Compound	Space group	Theory	Mean atomic spin moment of manganese including its induced spin density [μ_B]
Mg2MnF6	P-31m	r2SCAN+U	5